Computed values

[G0W0 from HSE06] GeInSe (R-3m): minimum direct energy gap Eg from HSE06-based G₀W₀ = 1.03 eV, smallest vertical gap relative to the band gap Eg, both from HSE06-based G₀W₀ = 0.00 eV